Crystal; Space group; Functional; ΔHf [eV atom⁻¹]
BaMg2AuIn; I4mm; r²SCAN; -0.49